First-principles data

r2SCAN+rVV10 predicts that La₂NI₂ (space group R3̄m) has a cell volume (hexagonal axes, Z = 3) of 443.0 Å³.
PBEsol predicts that Mg₅Hf₃ (space group P4/mmm) has a cell volume of 175.2 Å³ and a number of formula units Z of 1.
PBE predicts that BaPbSn₂O₆ (space group P4₂/mcm) has a cell volume (20 atoms) of 287.5 Å³.
Stillinger-Weber (force field) gives ordered CdS₀.₈Se₀.₂ (space group Imm2) a cell volume (20 atoms) of 507.7 Å³.
PBE+D3(BJ) gives Al₂B₂N₃Sb (space group P3m1) a cell volume (Z = 1) of 88.29 Å³.
r2SCAN predicts that Ag₂ZnGa (space group P4/mmm) has a cell volume of 64.84 Å³, a number of atoms in the cell of 4 and a volume per atom of 16.21 Å³.
r2SCAN+rVV10 predicts that Ag₂GeTeS₂ (space group Cmc2₁) has a cell volume (Z = 4) of 594.5 Å³.
HSE06 gives molybdenum tribromide (space group Pmmn) a cell volume (Z = 4) of 598.2 Å³ and a volume per atom of 37.39 Å³.
rigid-ion Morse (force field) predicts that Ba₃Ti₂O₇ (space group I4/mmm) has a cell volume of 342.8 Å³ and a number of formula units Z of 2.
PBEsol gives NaPbSb (space group P6₃mc) a cell volume of 189.2 Å³ and a number of formula units Z of 2.
MACE-MPA-0 (machine-learned potential) predicts that W₂CoNi (space group P4/mmm) (remark: not the ground state) has a cell volume of 53.60 Å³ and a number of atoms in the cell of 4.
r2SCAN gives Tl4V2O7 (space group P-3m1) a cell volume (13 atoms) of 237.5 Å³ and a volume per atom of 18.27 Å³.
HSE06 gives Al₃GaP₂Sb₂ (space group Pm) a cell volume of 196.0 Å³ and a number of formula units Z of 1.
r2SCAN gives RhIn₃ (space group Pnma) a cell volume of 332.5 Å³ and a number of formula units Z of 4.
r2SCAN+rVV10 predicts that Cs₃Pa₃ZrTe₈ (space group R3̄m) has a cell volume (hexagonal axes) of 1811 Å³ and a number of formula units Z of 3.
HSE06+D3(BJ) gives Zr₄TeSe₃ (space group I4mm) a cell volume of 322.0 Å³ and a number of formula units Z of 2.